Ca2P2Se6 (R-3)
functional: HSE06
cell volume (hexagonal axes): 906.3 Å³
number of formula units Z: 3

Ti3TaSe8 (R-3m)
functional: r²SCAN+rVV10
volume of the conventional unit cell (hexagonal axes, 36 atoms): 816.1 Å³

Ag2Au6GeSb (C2)
functional: HISS
conventional cell volume (Z = 2): 365.1 Å³
volume per atom: 18.25 Å³

Li2MoO4 (R-3)
functional: r²SCAN+U
conventional cell volume (hexagonal axes): 1692 Å³
number of formula units Z: 18

BaCaCr2O6 (P4/mmm)
functional: MACE-MPA-0 (machine-learned potential)
remark: not the ground state
unit cell volume: 120.2 Å³
number of atoms in the cell: 10

Ag4PdNiSn2 (P-4m2)
functional: MACE-MPA-0 (machine-learned potential)
remark: doubtful: it relaxed to a cell whose proportions differ from the given one's by over 8%
conventional cell volume (Z = 1): 143.1 Å³

GeGaBiSe (P3m1)
functional: rev-vdW-DF2
unit cell volume: 113.3 Å³
number of atoms in the cell: 4

In2Al3P3Sb2 (R3m)
functional: PET-OMAD-S (machine-learned potential)
unit cell volume (hexagonal axes): 766.1 Å³
number of formula units Z: 3

Y3AgGa2 (P4/mmm)
functional: GGA-PBEsol
conventional cell volume: 133.7 Å³
number of atoms in the cell: 6

Sc11Al2Ge8 (I4/mmm)
functional: r²SCAN
unit cell volume: 1622 Å³
number of atoms in the cell: 84
volume per atom: 19.31 Å³

GeSiO4 (Cmmm)
functional: PBE+D3(BJ)
unit cell volume (12 atoms): 104.6 Å³

Zn4SiTe6 (C222)
functional: r²SCAN+rVV10
conventional cell volume: 639.5 Å³
number of atoms in the cell: 22

LiIn3 (I4/mmm)
functional: WC
unit-cell volume: 179.7 Å³
number of atoms in the cell: 8

perovskite HoCrO3
functional: r²SCAN+U
conventional cell volume (Z = 4): 216.4 Å³

Mg2Sc2Cu (I4/mmm)
functional: PET-OMAD-S (machine-learned potential)
cell volume V (10 atoms): 202.8 Å³

MgZnO2 (C2)
functional: GGA-PBEsol
unit cell volume: 284.6 Å³
number of formula units Z: 6
volume per atom: 11.86 Å³